DFT results

* tetragonal Mg2CdZnS4 in P-4m2: HSE06 hybrid DFT (remark: doubtful) mh* (harmonic average over directions) 0.586 mₑ
* tetragonal CuAl2BiSe2 in I-4m2: TASK mh* (harmonic average over directions) 0.328 mₑ
* trigonal Zr3Pt2NiGe3 in P3m1, +1% equibiaxial strain in (11-20): GGA-PBEsol mh* (harmonic average over directions) 0.501 mₑ, E_strained − E_unstrained 2.963 meV/atom, average in-plane stress (tensile positive) 2.548 GPa
* monoclinic SiH4 in C2/c, at 2 GPa: DFT-LDA mh* (harmonic average over directions) 0.723 mₑ
* K3H2F in Immm: r2SCAN meta-GGA mh* (harmonic average over directions) 1.847 mₑ
* triclinic MgBe3P2N6 in P1: r2SCAN meta-GGA mh* (harmonic average over directions) 2.275 mₑ, arithmetic mean of the Voigt and Reuss shear moduli 150.9 GPa, Hill-averaged Young's modulus 365.6 GPa, maximum zone-centre vibrational frequency of the computational cell 1063 cm⁻¹, enthalpy of mixing ΔH_mix from the Cmc21 end members Mg2PN3 and Be2PN3 38.03 meV/atom, Poisson's ratio (Hill) 0.211
* monoclinic GaBP2 in Cm: r2SCAN meta-GGA mh* (harmonic average over directions) 0.319 mₑ, maximum zone-centre vibrational frequency of the computational cell 735.9 cm⁻¹, enthalpy of mixing ΔH_mix from the P63mc end members GaP and BP 136.9 meV/atom
* monoclinic SiGeS4 in P21: GLLB-SC (remark: doubtful) mh* (harmonic average over directions) 1.862 mₑ
* tetragonal Na4OCl2 in I4/mmm: GGA-PBEsol (remark: doubtful) mh* (harmonic average over directions) 2.436 mₑ
* tetragonal MgAlGaSnAs4 in I-4: GGA-PBEsol mh* (harmonic average over directions) 0.139 mₑ, arithmetic mean of the Voigt and Reuss shear moduli 28.83 GPa, Hill-averaged Young's modulus 74.66 GPa, maximum zone-centre vibrational frequency of the computational cell 331.3 cm⁻¹, enthalpy of mixing ΔH_mix from the I-42m end members MgGa2SnAs4 and MgAl2SnAs4 1.174 meV/atom, Poisson's ratio (Hill) 0.295
* monoclinic InCu7O4 in C2/m: vdW-DF-cx mh* (harmonic average over directions) 1.387 mₑ
* CBr4 phase II, at 8 GPa: rev-vdW-DF2 mh* (harmonic average over directions) 0.901 mₑ